Compound, Method, Remark, Result
F-43m CdS(110) on I4/mmm KrF2(112), r2SCAN+rVV10, -, work of separation 3.34 J m-2; minimum atom–atom distance between film and substrate 2.12 angstrom; potential step due to the interface dipole -0.994 eV
MoO₃(100) [Pnma] covered by NiB(110) [Cmcm], r2SCAN+rVV10, this method failed a lab check: work of separation, work of separation 1.25 J m-2